Simulation summary

DFT-r2SCAN run on CaSeO4 (space group I4_1/a), T/K = 600 finished: κ_lat = 2.3 W/m·K, isotopically pure lattice thermal conductivity = 2.3 W/m·K, κL at 100 nm grain size = 2.1 W/m·K, thermal diffusivity α (lattice only) = 0.76 mm²/s, isochoric volumetric heat capacity = 3.03 MJ/(m³ K), heat-capacity-weighted mean anharmonic linewidth relative to frequency (%) = 3.6
DFT-r2SCAN run on Sr-Cu-Zn compound Sr3Cu3Zn (space group Cmcm) finished: reflectivity at 450 nm = 59 %, reflectivity at 550 nm = 68 %, reflectivity at 633 nm = 68 %, reflectivity at 650 nm = 69 %
DFT-r2SCAN run on Gd2Pt (space group Pnma) finished: Gd 5d contribution to N(EF) in states per eV per Gd atom = 0.92, Gd 4f contribution to N(EF) in states per eV per Gd atom = 0.044, Pt 5d contribution to N(EF) in states per eV per Pt atom = 0.15
DFT-r2SCAN run on Ca-Fe-Rh-Sn compound Ca2FeRhSn4 (space group Amm2) finished: Fe magnetic moment = 2.63 μB
DFT-r2SCAN run on AlAgSiO4 (space group I-4), T/K = 600 finished: κL,a = 2.3 W/m·K, κL along b = 2.3 W/m·K, lattice part of the thermal conductivity along c = 2.1 W/m·K
DFT-r2SCAN run on K4NpO10S2Cl (space group P2/c) finished: convex hull distance ΔE_hull = 0.0 meV/atom, cohesion energy = 4.69 eV atom⁻¹, mass density = 3.40 g/cm^3, E_form (SOC) = -2.276 eV atom⁻¹
DFT-HSE06 run on PbSnB2O6 (space group R-3) finished: κ_lat (a axis, 300 K, HSE06 BTE) = 4.88 W/m·K, lattice thermal conductivity κb at 300 K from HSE06 BTE calculations = 4.88 W/m·K, component of the lattice thermal conductivity tensor along c at 300 K (DFT-HSE06, BTE) = 2.78 W/m·K, phonon mean free path at 50% cumulative lattice thermal conductivity at 300 K (BTE, HSE06) = 13.9 nm, orientation-averaged phonon thermal conductivity at 300 K excluding phonon-isotope scattering (BTE with the HSE06 hybrid functional) = 4.25 W/m·K, 4-phonon scattering normalised by total scattering for heat-transporting modes at 300 K (phonon Boltzmann equation, HSE06 hybrid DFT) = 12.2 %
DFT-PBEsol run on HgAuCsTeSe (space group Aem2), 1/1 superlattice finished: E_f = -0.47 eV atom⁻¹